First-principles data

* zinc phosphide ZnP2 (P4_12_12, tetragonal): a search for surface states (r2SCAN) computed total extent of surface states into the band gap 0.00 eV, computed extension of filled surface states into the gap from the valence band edge 0.00 eV, computed band gap narrowing due to unoccupied surface states 0.00 eV